{"formula": "monoclinic Br4Cl2K2Mn", "sg": "C2/m, No. 12", "xc": "r²SCAN+U+rVV10 shifted to the HSE06 gap", "calculated optical absorption onset relative to Eg [eV]": 0.46, "threshold energy for direct absorption of 10 per micrometer [eV]": 1.86, "absorption coefficient at 589 nm from direct transitions [per μm]": 24, "theoretical maximum power conversion efficiency of a 0.5 μm thick solar cell from direct absorption [%]": 19.7}
{"formula": "Pd(001) on Sr-ended SrZrO3(101) (orthorhombic perovskite structure)", "xc": "r²SCAN+rVV10 with HSE06 band edges", "electron injection barrier [eV]": 2.51}
{"formula": "Ce2ThN3", "sg": "P-3m1", "xc": "DFT (r2SCAN)", "density of states at the Fermi level with spin-orbit coupling [per eV per atom]": 0.75}
{"formula": "trigonal AuLaSb", "sg": "P3m1, No. 156", "xc": "r²SCAN+rVV10", "5d-projected local density of states at the Fermi level per eV per lanthanum atom": 1.12, "4f-projected local density of states at the Fermi level per eV per lanthanum atom": 0.098, "5d-projected local density of states at the Fermi level per eV per gold atom": 0.092, "5s-projected local density of states at the Fermi level per eV per antimony atom": 0.013, "5p-projected local density of states at the Fermi level per eV per antimony atom": 0.19}
{"formula": "orthorhombic LiN3Si2", "sg": "Cmc21, No. 36", "case": "oxygen substitutional on nitrogen, crystallographic site 4a located at 0, 0.23, 0.57", "xc": "r²SCAN with HSE06 band edges", "number of unpaired electrons (q = +1)": 0.00, "number of unpaired electrons (q = -1)": 0.00, "number of unpaired electrons (q = -2)": 1, "number of unpaired electrons (q = -3)": 0.00}
{"formula": "orthorhombic InPd2(100) surface", "sg": "Pnma, No. 62", "xc": "DFT (r2SCAN)", "surface energy [J m⁻²]": 1.27}
{"formula": "triclinic C11H10O2", "sg": "P-1, No. 2", "xc": "r²SCAN+rVV10 shifted to the HSE06 gap", "refractive index n (λ → ∞)": 1.83, "high-frequency dielectric constant": 3.35, "refractive index at a wavelength of 589 nm": 1.91, "birefringence Δn at long wavelengths": 0.570, "optical birefringence at 589 nm": 0.700, "Vd": 12}
{"formula": "alpha-AgGaO2", "sg": "R-3m", "case": "Sr on Ag's site", "xc": "hybrid DFT (HSE06)", "remark": "further charges may be stable", "E(1+/0) - E_VBM [eV]": 1.98, "E_CBM - E(1+/0) [eV]": 0.04}
{"formula": "monoclinic Ag2Au2La", "sg": "C2/m, No. 12", "xc": "DFT (r2SCAN)", "remark": "metallic, and in good metals electrons carry most of the heat", "K/μ": 4.95, "longitudinal wave velocity [km s⁻¹]": 3.05, "sound velocity vT (shear mode) [km s⁻¹]": 1.22, "average sound velocity [km s⁻¹]": 1.38, "Debye temperature TD [K]": 147, "minimum lattice contribution to the thermal conductivity [W/mK]": 0.39}
{"formula": "orthorhombic Cu2GeO3", "sg": "Imm2, No. 44", "case": "holes", "xc": "HSE06 + SOC", "Seebeck coefficient at 300 K and a carrier concentration of 1e+18 cm⁻³ [uV/K]": 652, "Seebeck coefficient at 300 K and a carrier concentration of 1e+19 cm⁻³ [uV/K]": 454, "Seebeck coefficient at 300 K and a carrier concentration of 1e+20 cm⁻³ [uV/K]": 262, "Seebeck coefficient at 300 K and a carrier concentration of 1e+21 cm⁻³ [uV/K]": 108}
{"formula": "triclinic C18H15CrNO3", "sg": "P-1, No. 2", "xc": "r²SCAN+rVV10", "average volume per atom [A^3/atom]": 9.9}
{"formula": "K2BeSnSe4", "sg": "I-4", "xc": "r²SCAN+rVV10", "CBM effective mass [m₀]": 0.48}
{"formula": "orthorhombic Al4O7Sr", "sg": "Pmn21, No. 31", "case": "at 300 kelvin", "xc": "DFT (r2SCAN)", "median MFP of heat-carrying phonons [nm]": 2.2, "median velocity of the phonons responsible for heat conduction [km s⁻¹]": 2.1, "median relaxation time of heat-carrying phonons [ps]": 1.1}
{"formula": "orthorhombic Cl4CoNO3Rb3", "sg": "Pnma, No. 62", "xc": "hybrid DFT (HSE06)", "calculated E_gap [eV]": 4.83}
{"formula": "rhombohedral Fe2GeNi3O11", "sg": "R3m, No. 160", "xc": "r²SCAN+U", "heat of formation [eV per atom]": -1.12}
{"formula": "Mg4CdS5", "sg": "I-4m2", "case": "Cr on Mg's site, site 4e at 0 0 0.4", "xc": "r²SCAN with HSE06 band edges", "E(2+/1+) - E_VBM [eV]": 0.60, "E_CBM - E(2+/1+) [eV]": 3.14, "E(1+/0) - E_VBM [eV]": 1.59, "E_CBM - E(1+/0) [eV]": 2.14, "E(0/1-) - E_VBM [eV]": 3.08, "E_CBM - E(0/1-) [eV]": 0.66}